MACE-MPA-0 (machine-learned potential) run on Pd₂NiTi₃Ge₃ (Amm2, no. 38) (remark: without LO-TO splitting) finished: highest optical phonon frequency at Γ = 255 cm-1
r2SCAN with HSE06 band edges run on diyttrium tricarbonate (Y₂(CO₃)₃) (I2₁3, no. 199), Y-site Pm (PmY), at the defect's most favorable μ limit finished: formation energy (charge 0, Fermi level at VBM) = 0.02 eV
DFT (PBEsol) run on AlBaGeH (P3m1, no. 156) (remark: doubtful) finished: average high-frequency dielectric constant = 15.37, n_avg (long-wavelength limit, mean over directions) = 3.921
r2SCAN with HSE06 band edges run on Nb₃Bi₇O₁₈ (P1, no. 1), vacant Nb site (VNb), 1a (0.43, 0.96, 0.41) (remark: further charges may be stable) finished: (1-/5-) transition level above the valence band = 1.13 eV, (1-/5-) transition level below the conduction band = 2.13 eV
r2SCAN meta-GGA run on Ir₃Mg₅ (Cmmm, no. 65) finished: plasma frequency = 4.50 eV, rms Fermi velocity ⟨v_F²⟩^(1/2) = 6.77 ×10⁵ m/s, electrical resistivity times electron MFP = 17.6 ×10⁻¹⁶ Ω m², minimum unscreened plasma frequency = 3.13 eV, highest plasma frequency ω_p in any direction = 5.08 eV, electrical resistivity times electron mean free path (ρ·λ) for transport along the best axis = 13.6 ×10⁻¹⁶ Ω m²
r2SCAN meta-GGA run on Zr₅HfN₃(010) (Cmmm, no. 65), Zr-terminated, with Zr₂N₂ and Hf beneath finished: average surface stress (f_xx + f_yy)/2 (positive in tension) = 1.7 N/m
r2SCAN meta-GGA run on Hf₄ZnC₂Bi (P-6m2, no. 187) finished: calculated bandgap = 0.00 eV
r2SCAN shifted to the HSE06 gap run on AuCuNa₄P₂ (C2/m, no. 12) finished: calculated onset–gap separation (E_onset − E_gap) = 0.28 eV, absorption threshold for vertical transitions at α = 10 μm⁻¹ = 1.49 eV, ideal solar cell efficiency for a 0.5 μm thick absorber with direct absorption only = 26.4 %